Computed values

Formula	Symmetry	Case	Theory	Remark	Result
Ba3YSb3	C2/c	-	r2SCAN with spin–orbit coupling	-	energy separation of the spin-split valence bands 0.00 meV; valence-band spin-splitting coefficient α 0.00 eV Å; conduction-electron spin splitting 0.00 meV; spin-splitting parameter α of the conduction band 0.00 eV Å
Rb3TlO3	P21/c	holes	HSE06 with spin–orbit coupling	The holes are so heavy that they may hop rather than move in bands, which the calculation assumes	absolute Seebeck coefficient S(T = 600 K) at doping level N = 1e+18 cm⁻³ 802 uV/K; absolute Seebeck coefficient S(T = 600 K) at doping level N = 1e+19 cm⁻³ 603 uV/K; absolute Seebeck coefficient S(T = 600 K) at doping level N = 1e+20 cm⁻³ 405 uV/K; absolute Seebeck coefficient S(T = 600 K) at doping level N = 1e+21 cm⁻³ 206 uV/K
orthorhombic MgZn2S3	Cmc2_1	-	DFT-r2SCAN	-	electron DOS effective mass 0.23 mₑ; effective density of states in the conduction band at room temperature 2.8e+18 cm^-3; gap to the next-higher conduction band 0.84 eV; mh* 1.4 mₑ; hole DOS mass mdh 2.2 mₑ; Nv at room temperature 8.2e+19 cm^-3
trigonal InSiO3	P-31m	(11-20) surface, 4.8 Å film	r2SCAN+D4	-	calculated minimum direct band gap 2.994 eV
tetragonal Sr4SbAs	P4/mmm	-	r2SCAN+rVV10	-	electron occupation of the 5s subshell per antimony atom 1.8; occupied Sb 5s band center relative to the Fermi level -9.68 eV; electron occupation of the 5p subshell per antimony atom 4.9; occupied Sb 5p band center relative to the Fermi level -2.82 eV; electron occupation of the 4s subshell per arsenic atom 1.8; occupied As 4s band center relative to the Fermi level -10.95 eV
rhombohedral BiZnIn2O6	R3	-	DFT-r2SCAN	-	shear modulus of elasticity 54.0 GPa; tensile modulus 145 GPa; lateral contraction ratio ν 0.34; theoretical density 7.76 g/cc; incompressibility K 151 GPa; universal elastic anisotropy index 0.33
gamma-TeO2	P2_12_12_1	self-trapped electron	DFT-r2SCAN	-	EST 0.62 eV; energy level below the conduction band minimum 2.09 eV; strain energy of the distorted lattice 1.47 eV; hopping activation energy Ea 0.36 eV
K2LaNb5O15	P4/mbm	-1.2% biaxial strain in the (001) plane	GW (G₀W₀@r2SCAN)	-	calculated bandgap energy 3.18 eV
Ca2Ni4GeP3	P-4m2	-	DFT-r2SCAN	-	CIE L* 75; a* value 3; CIE 1976 b* coordinate 15; chroma C* 16
tetragonal HfAsSb	P4/nmm	-	WC	-	near-Fermi-level density of states (DOS, window half-width ≈ 0.2 eV) 0.319 states/eV per atom
tetragonal V4MoCr5	P4/mmm	-	DFT-r2SCAN	-	volume scaling exponent of the magnetic moment 4.51; incompressibility K 148 GPa
triclinic C18H17Cl2NO5	P1	-	r2SCAN+rVV10	-	elastic stiffness constant C11 18.7 GPa; elastic stiffness constant C12 8.1 GPa; elastic stiffness constant C13 8.6 GPa; elastic stiffness constant C22 15.5 GPa; elastic stiffness constant C23 8.7 GPa; elastic stiffness constant C33 20.7 GPa
rhombohedral RbLi3(NO3)4	R32	-	DFT-r2SCAN	-	energy above the hull (EAH) 46 meV/atom; atomisation energy per atom 3.93 eV atom⁻¹; theoretical density 2.54 g/cc
Ta2Mn3Ni	R-3m	-	DFT-r2SCAN	-	density of states at the Fermi level 0.88 per eV per atom
orthorhombic La5PdSn2	Pbam	-	DFT-r2SCAN	-	imaginary part of the dielectric constant due to interband transitions at 3 eV 9.8; imaginary part of the dielectric constant due to interband transitions at 5 eV 7.6
Nb6VRh	I4/mmm	-	DFT-r2SCAN	-	ħω_p 5.02 eV; root-mean-square Fermi velocity 4.75 ×10⁵ m/s; product of resistivity and mean free path 9.87 ×10⁻¹⁶ Ω m²; smallest principal plasma frequency 3.53 eV; largest principal plasma frequency 5.62 eV; ρλ product along the best axis 7.86 ×10⁻¹⁶ Ω m²